{"compound": "Sr8Ga8O19", "space_group": "Cm", "method": "HSE06", "cell volume V [Å³]": 953.4, "number of atoms in the cell": 70}
{"compound": "Tm2CdS4 thiospinel", "method": "vdW-DF2", "cell volume V (Z = 8) [Å³]": 1481}
{"compound": "rhombohedral ZrTaCSi", "space_group": "R3m", "method": "PBEsol", "cell volume V (hexagonal axes) [Å³]": 177.1, "number of formula units Z": 3}
{"compound": "Ba2SbZnN", "space_group": "P4/mmm", "method": "BEEF-vdW", "cell volume V (Z = 1) [Å³]": 147.9}